DFT results

r²SCAN+rVV10 predicts that Cl6 Ga2 Rb1 Sc1 (space group R3) has an occupation n_3p per Cl atom of 5.5 and a centre of gravity of the occupied Cl 3p states with respect to the top of the valence band of -2.57 eV.